Computed values

* MnSiS4 [C2/m]: r2SCAN+rVV10 E_form -0.74 eV/atom
* MgAgLaTe3 [P2_1/m]: r2SCAN+rVV10 bulk modulus 45 GPa
* Zn2HgCdTe4 [Pm], +2.4% equibiaxial strain in (001), other strain components zero: r2SCANh computed bandgap energy 1.07 eV
* ZnNi2O4 [I41/amd]: r2SCAN+U hydrostatic pressure coefficient of the energy gap 0.7 meV/GPa, computed ∂E_g/∂(ln V) -0.13 eV, computed dE_g^dir/d ln V -0.42 eV, d(log moment)/d(log volume) 1.06, bulk modulus −V(∂P/∂V) 182 GPa
* AlZn2LiSe4 [I-4]: HSE12+SOC volume 22.9 Å^3/atom
* NbV2Mo6 [P-1]: r2SCAN colour parameter L* 82, color coordinate a* -1, CIELAB b* 3, CIE 1976 a,b chroma 3
* RbNa5As2 [Immm], (010) surface, 8.9 Å film: r2SCAN+D3(BJ) surface EA 2.16 eV
* GaSCl [Amm2]: r2SCAN+D3(BJ) volume 25.8 Å^3/atom
* GaZn3ScSe6 [R3m]: PET-OMAD-S+D3(BJ) (machine-learned potential) wavenumber of the lowest-lying optical phonon at the Brillouin zone centre (negative if imaginary) 23.33 1/cm
* C18H12N6O4Zn [C2]: r2SCAN+rVV10 hull distance 240 meV/atom, E_coh 5.27 eV/atom, crystallographic density D_x 1.75 g/cm^3
* In3IrSr3Ge2 [P-62m]: r2SCAN colour parameter L* 78, color coordinate a* -3, CIELAB b* 9, CIE 1976 a,b chroma 10
* Ti4NbTe8 [C2/m]: r2SCAN crystallographic density D_x 6.25 g/cm^3, E_hull (compound itself excluded from the hull) 26 meV/atom, E_coh 4.11 eV/atom, total DOS at the Fermi energy 0.34 per eV per atom
* GaInZn [C2/m]: r2SCAN bare Drude plasma energy 7.73 eV, minimum unscreened plasma energy over polarizations 6.60 eV, energy of the lowest plasmon mode 12.12 eV, quasi-static Q_LSPR (−ε_1/ε_2) at 633 nm 1.3, solar absorptance α_s (opaque) 16 %, T_lum (film thickness 10 nm) 10 %
* Rb2TeI6 [Fm-3m]: PBE volume 47.1 Å^3/atom
* Sn2Zn2As3P [C2]: r2SCAN+rVV10 and r2SCAN average ion-clamped dielectric constant 12.64
* BiSb3 [R-3m]: r2SCAN+rVV10 g(E_F) 0.075 per eV per atom
* RuVTa2 [P4/mmm], 99Ru Mössbauer parameters: r2SCAN δ_IS (Ru, rel. to Ru metal) 0.01 mm/s, quadrupole coupling eQV_zz at the Ru site -0.37 mm/s, V_zz(Ru) -4.78 ×10²¹ V/m², Ru quadrupolar asymmetry parameter η_Q 0.00
* AgLaTe2 [P2_1/c]: r2SCAN+rVV10 mean atoms-in-molecules (AIM) basin volume for Ag 24.8 Å^3, mean atoms-in-molecules (AIM) basin volume for La 23.6 Å^3, mean atoms-in-molecules (AIM) basin volume for Te 43.0 Å^3
* holmium(III) selenide (Ho2Se3) [Fddd]: r2SCAN+rVV10 average frequency weighted by the Ho partial VDOS 105 1/cm, average frequency weighted by the Se partial VDOS 143 1/cm
* PdCo2Ni4Se12 [C2/m]: r2SCAN+rVV10 V_zz(Co) 3.50 ×10²¹ V/m², Co quadrupolar asymmetry parameter η_Q 0.68, absolute value of the nuclear quadrupole coupling constant of cobalt 35.5 MHz, frequency of the uppermost Co NQR line 7.23 MHz
* MnCoPdGa [F-43m]: r2SCAN average net Bader charge per Mn atom 0.72 e, average net Bader charge per Co atom -0.14 e, average net Bader charge per Pd atom -0.90 e, average net Bader charge per Ga atom 0.32 e
* AcLiNI [R3m]: HSE06 computed direct gap E_g^dir 3.11 eV, computed E_g^SOC 2.29 eV, computed direct band gap with SOC 2.98 eV
* SrPd2In [R-3m]: PBEsol ρ × λ (directional average) 11.73 10⁻¹⁶ Ω m², basal-plane resistivity scaling figure of merit (ρ_0λ) 9.320 10⁻¹⁶ Ω m², ρ_0λ along c 24.31 10⁻¹⁶ Ω m², polycrystalline Poisson's ratio ν (Hill average) 0.291, longitudinal sound speed in the polycrystalline material 3.473 km s⁻¹, S-wave velocity of the polycrystalline material 1.886 km s⁻¹
* BiSn5Sb4 [I4/mmm]: r2SCAN+rVV10 ε_2 at 3 eV excluding the intraband (Drude) term 4.7, ε_2 at 5 eV excluding the intraband (Drude) term 2.0
* K3MoP2O8 [P-3m1]: r2SCAN+U Curie–Weiss θ -75 K
* AgCrO4 [Cmcm]: r2SCAN average net Bader charge per Ag atom 1.20 e, average net Bader charge per Cr atom 2.18 e, average net Bader charge per O atom -0.84 e
* BiSF [P6_3/mmc]: r2SCAN hull distance 37 meV/atom, E_coh 3.40 eV/atom, crystallographic density D_x 6.63 g/cm^3, formation energy per atom including spin-orbit coupling -1.213 eV/atom
* Tm2SrO4 [Pnma], for T = 600 K: r2SCAN median mean free path of heat-carrying phonons 14 nm, v_median of heat-carrying phonons 2.6 km s⁻¹, median relaxation time τ of the heat carriers 4.9 ps
* Ga5PAs2Sb2 [I-4m2]: WC (remark: doubtful: the gap is so narrow that the bands may be crossed or inverted) computed bandgap energy 0.07 eV
* V12Ge3Sb [Pmmm]: r2SCAN magnetic polarization J 0.047 T, spin polarisation P(E_F) -13 %
* C18H30Ag6N4O18S2 [P-1]: r2SCAN+rVV10 shifted to the HSE06 gap RI (long-wavelength limit) 1.79, optical permittivity ε_opt 3.21, refractive index n (λ = 589 nm) 1.84, Δn(λ → ∞) 0.159, birefringence (λ = 589 nm) 0.187, constringence 22
* Nb5SiAs2 [C2/c]: rev-vdW-DF2 N(E) within ~0.4 eV of E_F 0.565 states/eV per atom